First-principles data

compound & symmetry & theory & largest hopping integral in the frontier d bands [eV] & energy spread of the frontier d-orbital levels [eV] & energy width W of the d bands nearest the Fermi level [eV] & electronic dimensionality from the connectivity of the dominant hopping integrals \\
\hline
LiNb2O5 & Cmcm & DFT-r2SCAN & 0.423 & 0.53 & 2.91 & 2 \\